First-principles data

[r2SCAN meta-GGA] orthorhombic TiEu2SbO7 [Ima2, #46]: E_hull = 0.0 meV/atom, atomization energy per atom = 5.78 eV per atom, density of states at the Fermi level = 0.70 per eV per atom, bare Sommerfeld coefficient = 18.3 mJ/(mol K²), crystallographic density Dx = 6.88 g/cm³, heat of formation with spin-orbit effects included = -2.919 eV per atom
[r2SCAN meta-GGA] B2 TiCo [Pm-3m]: E_hull = 0.0 meV/atom, atomization energy per atom = 5.11 eV per atom, density of states at the Fermi level = 0.58 per eV per atom, bare Sommerfeld coefficient = 2.72 mJ/(mol K²), crystallographic density Dx = 6.65 g/cm³
[r2SCAN meta-GGA] orthorhombic CoVTi [Cmcm, #63]: E_hull = 43 meV/atom, atomization energy per atom = 4.92 eV per atom, density of states at the Fermi level = 0.72 per eV per atom, bare Sommerfeld coefficient = 5.07 mJ/(mol K²), crystallographic density Dx = 6.56 g/cm³
[r2SCAN meta-GGA] orthorhombic IrRh5Hf2 [Pbam, #55]: E_hull = 0.0 meV/atom, atomization energy per atom = 6.67 eV per atom, density of states at the Fermi level = 0.78 per eV per atom, bare Sommerfeld coefficient = 14.64 mJ/(mol K²), crystallographic density Dx = 14.66 g/cm³, heat of formation with spin-orbit effects included = -0.795 eV per atom
[r2SCAN meta-GGA] CoNi3 [P4/nmm]: E_hull = 16 meV/atom, atomization energy per atom = 4.67 eV per atom, density of states at the Fermi level = 1.05 per eV per atom, bare Sommerfeld coefficient = 9.96 mJ/(mol K²), crystallographic density Dx = 9.22 g/cm³
[r2SCAN meta-GGA] triclinic Ga [P-1, #2]: E_hull = 88 meV/atom, atomization energy per atom = 2.75 eV per atom, density of states at the Fermi level = 0.34 per eV per atom, bare Sommerfeld coefficient = 0.80 mJ/(mol K²), crystallographic density Dx = 6.38 g/cm³ [measured: Ga (Cmce): cohesive energy 277 kJ/mol, or 2.87 eV per atom (atomisation enthalpy), Sommerfeld coefficient 0.601 mJ/(mol K²), density 5.93 g/cm³ (293 K)]
[r2SCAN meta-GGA] orthorhombic Rh6FeMg5 [Immm, #71]: E_hull = 4 meV/atom, atomization energy per atom = 4.27 eV per atom, density of states at the Fermi level = 0.46 per eV per atom, bare Sommerfeld coefficient = 13.1 mJ/(mol K²), crystallographic density Dx = 7.61 g/cm³
[r²SCAN+rVV10] monoclinic PaIn2TlSe4 [P2/m, #10]: E_hull = 104 meV/atom, atomization energy per atom = 4.02 eV per atom, density of states at the Fermi level = 0.38 per eV per atom, bare Sommerfeld coefficient = 7.20 mJ/(mol K²), crystallographic density Dx = 7.07 g/cm³, heat of formation with spin-orbit effects included = -0.840 eV per atom
[r²SCAN+U+rVV10] triclinic CoO2F4 [P-1, #2]: E_hull = 0.0 meV/atom, density of states at the Fermi level = 0.19 per eV per atom, bare Sommerfeld coefficient = 3.22 mJ/(mol K²), crystallographic density Dx = 3.22 g/cm³
[r2SCAN meta-GGA] tetragonal In7AgLa2 [P4mm, #99]: E_hull = 64 meV/atom, atomization energy per atom = 3.18 eV per atom, density of states at the Fermi level = 0.28 per eV per atom, bare Sommerfeld coefficient = 6.6 mJ/(mol K²), crystallographic density Dx = 7.39 g/cm³
[r²SCAN+rVV10] monoclinic Bi2In3Ca [C2/c, #15]: E_hull = 66 meV/atom, atomization energy per atom = 2.82 eV per atom, density of states at the Fermi level = 0.32 per eV per atom, bare Sommerfeld coefficient = 4.56 mJ/(mol K²), crystallographic density Dx = 7.73 g/cm³, heat of formation with spin-orbit effects included = -0.277 eV per atom
[r²SCAN+rVV10] hexagonal Bi3Y10Sb3 [P-62m, #189]: E_hull = 3 meV/atom, atomization energy per atom = 4.72 eV per atom, density of states at the Fermi level = 0.59 per eV per atom, bare Sommerfeld coefficient = 22.2 mJ/(mol K²), crystallographic density Dx = 6.97 g/cm³, heat of formation with spin-orbit effects included = -0.985 eV per atom
[r2SCAN meta-GGA] tetragonal GaNi14Ti [P4/mmm, #123]: E_hull = 45 meV/atom, atomization energy per atom = 4.69 eV per atom, density of states at the Fermi level = 1.09 per eV per atom, bare Sommerfeld coefficient = 41.1 mJ/(mol K²), crystallographic density Dx = 8.94 g/cm³
[r2SCAN meta-GGA] tetragonal Ru2MnZr3 [P4/mmm, #123]: E_hull = 51 meV/atom, atomization energy per atom = 5.95 eV per atom, density of states at the Fermi level = 0.49 per eV per atom, bare Sommerfeld coefficient = 6.90 mJ/(mol K²), crystallographic density Dx = 8.38 g/cm³
[r2SCAN meta-GGA] CrMn5Co2 [I4/mmm]: E_hull = 39 meV/atom, atomization energy per atom = 3.77 eV per atom, density of states at the Fermi level = 0.38 per eV per atom, bare Sommerfeld coefficient = 7.12 mJ/(mol K²), crystallographic density Dx = 7.21 g/cm³
[r2SCAN meta-GGA] orthorhombic GaLaN [Cmcm, #63]: E_hull = 76 meV/atom, atomization energy per atom = 4.96 eV per atom, density of states at the Fermi level = 0.23 per eV per atom, bare Sommerfeld coefficient = 1.59 mJ/(mol K²), crystallographic density Dx = 6.75 g/cm³
[r2SCAN meta-GGA] orthorhombic Ga4La3Ge4 [Immm, #71]: E_hull = 111 meV/atom, atomization energy per atom = 4.11 eV per atom, density of states at the Fermi level = 0.44 per eV per atom, bare Sommerfeld coefficient = 11.3 mJ/(mol K²), crystallographic density Dx = 6.58 g/cm³
[r2SCAN meta-GGA] orthorhombic Al6Ir5 [Immm, #71]: E_hull = 8 meV/atom, atomization energy per atom = 6.18 eV per atom, density of states at the Fermi level = 0.23 per eV per atom, bare Sommerfeld coefficient = 6.1 mJ/(mol K²), crystallographic density Dx = 11.88 g/cm³, heat of formation with spin-orbit effects included = -0.961 eV per atom
[r2SCAN meta-GGA] La2Mg15Zn2 [R-3m]: E_hull = 55 meV/atom, atomization energy per atom = 1.99 eV per atom, density of states at the Fermi level = 0.41 per eV per atom, bare Sommerfeld coefficient = 18.2 mJ/(mol K²), crystallographic density Dx = 2.85 g/cm³
[r2SCAN meta-GGA] MnPdAs [P21/m]: E_hull = 111 meV/atom, atomization energy per atom = 3.75 eV per atom, density of states at the Fermi level = 0.47 per eV per atom, bare Sommerfeld coefficient = 3.30 mJ/(mol K²), crystallographic density Dx = 8.35 g/cm³
[r2SCAN meta-GGA] tetragonal Ga3Pt4MnLa2 [P-4m2, #115]: E_hull = 25 meV/atom, atomization energy per atom = 5.24 eV per atom, density of states at the Fermi level = 0.64 per eV per atom, bare Sommerfeld coefficient = 15.0 mJ/(mol K²), crystallographic density Dx = 11.26 g/cm³, heat of formation with spin-orbit effects included = -0.996 eV per atom
[r2SCAN meta-GGA] cubic Pd2LaCa [Fm-3m, #225]: E_hull = 47 meV/atom, atomization energy per atom = 4.29 eV per atom, density of states at the Fermi level = 0.56 per eV per atom, bare Sommerfeld coefficient = 5.28 mJ/(mol K²), crystallographic density Dx = 7.00 g/cm³
[r²SCAN+rVV10] hexagonal Y3Se [P-6m2, #187]: E_hull = 88 meV/atom, atomization energy per atom = 4.87 eV per atom, density of states at the Fermi level = 0.64 per eV per atom, bare Sommerfeld coefficient = 6.08 mJ/(mol K²), crystallographic density Dx = 4.91 g/cm³
[r2SCAN meta-GGA] orthorhombic AlMn2Y [Pmc21, #26]: E_hull = 48 meV/atom, atomization energy per atom = 3.79 eV per atom, density of states at the Fermi level = 0.30 per eV per atom, bare Sommerfeld coefficient = 2.80 mJ/(mol K²), crystallographic density Dx = 4.89 g/cm³
[r2SCAN meta-GGA] tetragonal Cu2NbZr3 [P4/mmm, #123]: E_hull = 88 meV/atom, atomization energy per atom = 5.25 eV per atom, density of states at the Fermi level = 1.00 per eV per atom, bare Sommerfeld coefficient = 14.10 mJ/(mol K²), crystallographic density Dx = 7.42 g/cm³
[r2SCAN meta-GGA] orthorhombic Pt2NiCr [Pmmm, #47]: E_hull = 22 meV/atom, atomization energy per atom = 5.17 eV per atom, density of states at the Fermi level = 0.83 per eV per atom, bare Sommerfeld coefficient = 7.84 mJ/(mol K²), crystallographic density Dx = 15.22 g/cm³, heat of formation with spin-orbit effects included = -0.285 eV per atom
[r2SCAN meta-GGA] tetragonal ZnCuNb2 [P4/mmm, #123]: E_hull = 84 meV/atom, atomization energy per atom = 4.58 eV per atom, density of states at the Fermi level = 0.59 per eV per atom, bare Sommerfeld coefficient = 5.56 mJ/(mol K²), crystallographic density Dx = 8.53 g/cm³
[r²SCAN+rVV10] monoclinic La4Sb2PSe [P2/m, #10]: E_hull = 31 meV/atom, atomization energy per atom = 5.39 eV per atom, density of states at the Fermi level = 0.29 per eV per atom, bare Sommerfeld coefficient = 5.44 mJ/(mol K²), crystallographic density Dx = 6.05 g/cm³, heat of formation with spin-orbit effects included = -1.795 eV per atom
[r2SCAN meta-GGA] BaPtAuAs2 [P4/nmm]: E_hull = 77 meV/atom, atomization energy per atom = 4.18 eV per atom, density of states at the Fermi level = 0.27 per eV per atom, bare Sommerfeld coefficient = 3.20 mJ/(mol K²), crystallographic density Dx = 10.28 g/cm³, heat of formation with spin-orbit effects included = -0.793 eV per atom
[r²SCAN+U+rVV10] monoclinic NiAg2K3Br9 [P21/m, #11]: E_hull = 46 meV/atom, density of states at the Fermi level = 0.22 per eV per atom, bare Sommerfeld coefficient = 8.0 mJ/(mol K²), crystallographic density Dx = 4.32 g/cm³
[r2SCAN meta-GGA] orthorhombic Zn5CuSr6 [Cmmm, #65]: E_hull = 68 meV/atom, atomization energy per atom = 1.95 eV per atom, density of states at the Fermi level = 0.65 per eV per atom, bare Sommerfeld coefficient = 18.4 mJ/(mol K²), crystallographic density Dx = 4.40 g/cm³
[r2SCAN meta-GGA] La3Zr2TaN6 [C2/m]: E_hull = 33 meV/atom, atomization energy per atom = 6.63 eV per atom, density of states at the Fermi level = 0.30 per eV per atom, bare Sommerfeld coefficient = 8.5 mJ/(mol K²), crystallographic density Dx = 8.44 g/cm³, heat of formation with spin-orbit effects included = -1.643 eV per atom